When P4<sub>2</sub>/mnm MoO<sub>2</sub>(001) grown on Fm-3m MgO(100) is calculated with r2SCAN+rVV10 (remark: this method failed a lab check: work of separation), the work of separation is 0.869 J/m². We ran HSE06 on Cu<sub>4</sub>Sb (I4/m, no. 87) and found that its calculated band gap is 0.00 eV. When BiDy<sub>2</sub>Rb<sub>3</sub>Te<sub>6</sub> (C2/m, no. 12) is calculated with r2SCAN+rVV10 (remark: 4f levels left out), the calculated band gap is 2.29 eV. When CuAg<sub>2</sub>Pt<sub>3</sub> (P-3m1, no. 164) (uniaxially strained by +1% along [11-20]) is calculated with EAM (force field), the volume is 14.6 Å³ per atom. When cubic Sn<sub>2</sub>K<sub>2</sub>O<sub>3</sub> (100) is calculated with r2SCAN+rVV10, the surface energy is 0.69 J/m². When Pt<sub>3</sub>La<sub>2</sub>GeSi<sub>4</sub> (P-4m2, no. 115) is calculated with r2SCAN, the formation energy is -1.03 eV per atom. We ran r2SCAN on Rh<sub>3</sub>WMg<sub>2</sub> (P4/mmm, no. 123) and found that its formation energy is -0.36 eV per atom. When a K interstitial in glassy hafnium-silicon-oxygen (16.7 at.% Hf, 16.7 at.% Si and 66.7 at.% O) (arithmetic mean over sites) is calculated with HSE06 (remark: this method failed its lab check; a learned potential made the glass; the carrier often lies away from the defect), the transition level above valence band (+1/0) is 5.13 eV and the transition level below conduction band (+1/0) is 0.81 eV. We ran r2SCAN on CoInSb (F-43m) and found that its electrons per atom (filled shells, Co 3d) is 8.1, its band centre from the Fermi level (filled shells, Co 3d) is -1.36 eV, its electrons per atom (filled shells, In 5s) is 1.2, its band centre from the Fermi level (filled shells, In 5s) is -5.80 eV, its electrons per atom (filled shells, In 5p) is 2.0 and its electrons per atom (filled shells, Sb 5s) is 1.5. When an O self-interstitial in glassy tin-oxygen (33.3 at.% Sn and 66.7 at.% O) is calculated with HSE06 (remark: this method missed its lab check; a learned potential made the glass; only 3 of 6 sites gave a value; often inside a band), the standard deviation over sites of the vertical level above valence band (charge +1 to 0) is 0.36 eV. We ran HSE06+SOC on electrons in AgAuTe (C2/m) and found that its highest power factor over relaxation time (300 K) is 0.89 ×10¹⁰ W/(m K² s), its highest power factor over relaxation time (600 K) is 2.7 ×10¹⁰ W/(m K² s) and its highest power factor over relaxation time (900 K) is 4.5 ×10¹⁰ W/(m K² s). We ran r2SCAN+rVV10 on glassy Si-B-O-N (cation ratio Si:B = 59:41, N/(N+O) = 0.52) (remark: a learned potential made the glass; the cells have voids) and found that its mean Born charge (B) is 2.07 e, its mean Born charge (N) is -2.08 e, its mean Born charge (O) is -1.79 e and its mean Born charge (Si) is 3.27 e.